Computed values

ZnGaPS (P3m1) | r2SCAN | density: 4.11 g/cm³ | energy above competing phases: 27 meV/atom | cohesive energy: 3.39 eV/atom
BiSbSeBr (R-3m), Mössbauer signal from 121Sb nuclei | r2SCAN+rVV10 | isomer shift against InSb (Sb): -2.61 mm/s | quadrupole coupling (Sb): 4.88 mm/s | field gradient Vzz (Sb): -11.1 ×10²¹ V/m² | field gradient's asymmetry (Sb): 0.00
AgCuHgGeSe4 (I-4), substitutional cadmium on the mercury site, 1 in 4 | HSE06 (remark: doubtful: it includes the strain energy of another functional's geometry) | substitution energy: -0.9 eV
Ti2.5Sc2.5Ge3 (P63/mcm), substitutionally disordered alloy | r2SCAN | mixing energy: 60.4 meV/atom | interaction parameter: 0.387 eV per shared site | density: 5.20 g/cm³ | volume above Vegard's law: -0.3 %
Rb2Mn(HPO4)(H2PO4)F2 (P21) | r2SCAN+U | field gradient Vzz (Mn): -3.10 ×10²¹ V/m² | field gradient's asymmetry (Mn): 0.50 | quadrupole coupling size (Mn): 24.7 MHz | highest NQR line (Mn): 7.10 MHz
Ca4Ru2O9 (P21/c) | r2SCAN | bulk modulus: 144 GPa
Sc2SiO5 (I41/amd), at 300 K | r2SCAN | lattice thermal conductivity (a): 12 W/(m K) | lattice thermal conductivity (b): 12 W/(m K) | lattice thermal conductivity (c): 5.3 W/(m K) [expt.: Sc2SiO5 (monoclinic C2/c): thermal conductivity = 7.5 W/(m K) (single crystal, 303 K, undoped)]
Au2MnRhS4 (P2/c), 2 + 2 superlattice | AM05 | magnetic moment: 0.3 μB/atom